Computed values

Calculations on NbRu2Cu (Fm-3m) with r2SCAN-L yield a unit cell volume of 230.4 Å³ and a number of formula units Z of 4.
With DFT-r2SCAN, we obtain for Al2 Au1 Ga1 Sb4 (Cm, No. 8) a unit cell volume of 468.4 Å³ and a number of formula units Z of 2.